## monoclinic CuK2BAs2 in C2/m
r²SCAN+rVV10 results
magnetic moment: 0.00 μB/formula unit